Computed values

| Formula | Space group | Case | Method | Result |
|---|---|---|---|---|
| Ca2BrClF2 | P4mm | - | HSE | calculated least direct gap 6.79 eV; calculated band gap with spin-orbit coupling 6.62 eV; calculated least direct gap with spin-orbit coupling 6.62 eV |
| SrAu6InSb2 | Cmcm | - | r²SCAN | field gradient Vzz (Sr) 2.75 ×10²¹ V/m²; field gradient's asymmetry (Sr) 0.45; quadrupole coupling size (Sr) 20.3 MHz; highest NQR line (Sr) 3.33 MHz; field gradient Vzz (In) 20.4 ×10²¹ V/m²; field gradient's asymmetry (In) 0.57 |
| Sr8InGa2 | C2/m | - | r²SCAN | bulk modulus 20 GPa |
| MgNi2TeO6 | P21/c | - | r2SCAN+U | hole mass (at 15° from the normal to the bc plane) 6.3 m_e; hole mass (along b) 6.6 m_e; hole mass (at 15° from c) 28 m_e |
| ScHf5Ru4 | P4/mmm | 99Ru Mössbauer spectrum | r²SCAN | mean isomer shift against Ru metal -0.08 mm/s |
| YOsO4 | P2/c | - | r²SCAN | magnetic moment 0.00 μB per atom |
| T′-La2CuO4 | I4/mmm | substitutional potassium on the lanthanum site, 1 out of 10 | BEEF-vdW | density of states within about 0.4 eV of the Fermi level 0.759 states/eV per atom |
| CuFeCrS4 | P4122 | - | r²SCAN | field gradient Vzz (Cr) 0.48 ×10²¹ V/m²; field gradient's asymmetry (Cr) 0.06; quadrupole coupling size (Cr) 1.75 MHz; highest NQR line (Cr) 0.878 MHz |